W₂MoV₃Si₃ in I4mm / r2SCAN / volume of the unit cell 249.8 Å³ / number of formula units Z 2
NbO2 in Cmcm / r2SCAN / volume of the unit cell 325.4 Å³ / number of atoms in the cell 24 / volume per atom 13.56 Å³
Cu₂Ga₂STe₃ in C2 / PBEsol / volume of the unit cell 390.1 Å³ / number of atoms in the cell 16 / volume per atom 24.38 Å³
Sr₂H₃F in Pmc2₁ / r2SCAN / volume of the unit cell (Z = 2) 173.8 Å³ / volume per atom 14.48 Å³
In5AlN6 in P31m / PBE / volume of the unit cell 180.2 Å³ / number of formula units Z 1 / volume per atom 15.02 Å³
KSbS₂ in C2/c / r2SCAN / volume of the unit cell 476.9 Å³ / number of atoms in the cell 16
Hg₃Bi₂ in Pn-3m / PET-MAD-S 1.6 (machine-learned potential) / volume of the unit cell (Z = 2) 343.6 Å³
Ca3AgO in Pm-3m / r2SCAN / volume of the unit cell (5 atoms) 111.2 Å³
SrMgLiSi₂ in P4₂/mmc / PET-OMat-S (machine-learned potential) / volume of the unit cell 217.1 Å³ / number of atoms in the cell 10 / volume per atom 21.71 Å³
Zr₂MoC₂N in P-3m1 / r2SCAN / volume of the unit cell (Z = 1) 70.59 Å³
TeP2O6F2 in P-3 / r2SCAN+D3(BJ) / volume of the unit cell 154.3 Å³ / number of formula units Z 1 / volume per atom 14.03 Å³
Sr₇MnZr₈(BO₃)₁₆ in R-3 / r2SCAN0 / volume of the unit cell (hexagonal axes) 2849 Å³ / number of atoms in the cell 240
Cs₂BaPb₂Te₄ in C2/m / PBEsol / volume of the unit cell 761.6 Å³ / number of atoms in the cell 18
BaSnSi3O9 in P-6c2 / r2SCAN / volume of the unit cell (Z = 2) 390.6 Å³
La₃TiAl₂O₉ in P-3m1 / MACE-MPA-0 (machine-learned potential) / volume of the unit cell 172.2 Å³ / number of atoms in the cell 15
RbPO₃ in P2₁/c / PBE / volume of the unit cell 352.8 Å³ / number of atoms in the cell 20
WPd12 in Im-3 / EAM (force field) / volume of the unit cell (26 atoms) 413.0 Å³
ordered Sc₀.₇₅Al₀.₂₅N in R-3m / r2SCAN / volume of the unit cell (hexagonal axes, 24 atoms) 254.3 Å³ / volume per atom 10.60 Å³
GeSiAs₂ in Pnma / r2SCAN+rVV10 / volume of the unit cell 378.2 Å³ / number of formula units Z 4 / volume per atom 23.64 Å³
Cu / PBEsol / volume of the unit cell (4 atoms) 45.79 Å³
Lu₂W₃O₁₂ in P-4m2 / PBE / volume of the unit cell 408.9 Å³ / number of atoms in the cell 17
SiO₂ in P-3m1 / PET-OMat-S+D3(BJ) (machine-learned potential) / volume of the unit cell 27.96 Å³ / number of atoms in the cell 3
Hf₂Si in I4/mcm / PET-OMat-S (machine-learned potential) / volume of the unit cell 224.5 Å³ / number of formula units Z 4
Ag2Nb3S6Te in Amm2 / PBEsol / volume of the unit cell 452.6 Å³ / number of formula units Z 2
Mo₂AlN in P6₃/mmc / SevenNet-0 (machine-learned potential) (remark: doubtful: it relaxed to a cell whose proportions differ from the given one's by over 8%) / volume of the unit cell (8 atoms) 102.5 Å³
VAlNAs in P3m1 / r2SCAN / volume of the unit cell 65.38 Å³ / number of atoms in the cell 4 / volume per atom 16.34 Å³
Zr3HfO8 in P4/mmm / r2SCAN+SOC / volume of the unit cell 131.2 Å³ / number of formula units Z 1 / volume per atom 10.93 Å³
Ba₂Ag₄Sn₃Ge in Amm2 / PET-MAD-S 1.6 (machine-learned potential) / volume of the unit cell 521.6 Å³ / number of formula units Z 2
CuZnBS₃ in C222₁ / HSEsol / volume of the unit cell 372.2 Å³ / number of formula units Z 4
Sr₂ZnAsN in P4/mmm / r2SCAN+rVV10 / volume of the unit cell (Z = 1) 107.3 Å³
stannite-type Ag₂ZnSnS₄ / PBEsol / volume of the unit cell (16 atoms) 355.9 Å³
CsCdI₂Br in Fmmm / LDA / volume of the unit cell 1431 Å³ / number of formula units Z 8